First-principles data

formula, symmetry, case, method, energy of occupied surface states above the valence band maximum [eV], unoccupied surface-state position below the conduction band edge [eV], isotropic part of the surface stress tensor (positive for tension) [N/m]
IrSb2, "P2_1/c, #14", "(010) facet, Sb termination above Ir", r2SCAN meta-GGA, 0.23, 0.21, 0.2